compound; symmetry; case; method; remark; result
Ga4As3N; Pm-3m; -; GFN1-xTB (tight binding); -; bulk elastic modulus 75 GPa
H4CoO2Br2; C2/m; -; HSE; -; "calculated energy gap between occupied and unoccupied states 4.017 eV; maximum local spin moment 2.619 Bohr magnetons"
V-Ni-Pd compound VNi2Pd; I4/mmm; -; r²SCAN; -; "slope of ln(magnetic moment) vs. ln(volume) 5.89; K 213 GPa"
largely disordered CdTi on amorphous HfO2 with 4.5 O/nm² between them; -; -; r2SCAN with HSE06 band edges; "a learned potential made the glass; doubtful"; p-type barrier height 4.169 eV
Na2LaBiSe4 (sodium lanthanum bismuth selenide); P2/m; -; MACE-MPA-0 (machine-learned potential); -; E_form -1.26 eV/atom
LaV3O9; P21/m; electrons; HSE06+SOC; -; "peak thermoelectric power factor per relaxation time at 300 K 15 ×10¹⁰ W/(m K² s); peak thermoelectric power factor per relaxation time at 600 K 21 ×10¹⁰ W/(m K² s); peak thermoelectric power factor per relaxation time at 900 K 21 ×10¹⁰ W/(m K² s)"
In4MgS3 (indium magnesium sulfide); P2/c; -; vdW-DF-cx; -; density of electronic states g(E) within roughly 0.4 eV on either side of the Fermi level 0.268 states/eV per atom
Na5P3O10·6H2O; P-1; -; r2SCAN+rVV10; -; "me* at 23° from [101] 0.53 m0; electron effective mass at 12° from the normal to the ac plane 0.54 m0; me* at 13° from [10−1] 0.56 m0"
sulvanite Cu3NbSe4; -; (110) surface, terminated by a half-occupied layer of Cu2Se2, with CuNbSe2 beneath; r²SCAN; -; surface energy per unit area 0.61 J m-2
Nb-W-Mn compound Nb4W3Mn; P4/mmm; -; r²SCAN; -; volumetric mass density 12.3 g/cm3
InGa3BP5; R3m; -1.5% biaxial strain in the (11-20) plane; evGW0@r2SCAN; -; calculated Eg (direct) 0.918 eV
NiCo3O8 (nickel cobalt oxide); R-3m; at 300 K; r2SCAN+U+rVV10; -; "lattice thermal conductivity along the a axis 210 W/m-K; κph ∥ b 210 W/m-K; c-axis lattice thermal conductivity 6.1 W/m-K"